Calculated properties

We ran r²SCAN on the (111) face of K2Ta2MoTeO12 in C2 and found that its surface energy is 0.83 J/m². We ran PET-OMAD-S (machine-learned potential) on In6NP2As3 in P3m1 ((0001) biaxial strain, ε = -1%) and found that its volume is 24.7 Å³ per atom. We ran r²SCAN on Sc3ZnGa3Ge2 in P-62m and found that its wavelength (dip in reflectance) is 560 nm and its reflectance (dip in reflectance) is 53 %. When Zr5Si4 in P41212 is calculated with r²SCAN, the superconducting temperature at other mu star (0.10) is 0.53 K and the superconducting temperature at other mu star (0.16) is 0.00 K. We ran r²SCAN on GaAlAsP in R3m (T = 300 K) and found that its lattice thermal conductivity (a) is 52 W/(m K), its lattice thermal conductivity (b) is 52 W/(m K) and its lattice thermal conductivity (c) is 45 W/(m K). We ran r²SCAN on Sc2Pd3Ga2 in C2/m and found that its permittivity at 633 nm (ε1) is -4.6 and its permittivity at 633 nm (ε2) is 14. We ran r²SCAN on the Mössbauer signal from 121Sb nuclei in monoclinic Ba2BiSbO6 and found that its isomer shift against InSb (Sb) is 7.48 mm/s, its quadrupole coupling (Sb) is 0.11 mm/s, its field gradient Vzz (Sb) is -0.25 ×10²¹ V/m² and its field gradient's asymmetry (Sb) is 0.53. When the (013) face of Au2Al in Pnma (outermost layer AuAl, subsurface Au) is calculated with r²SCAN, the work function is 4.87 eV.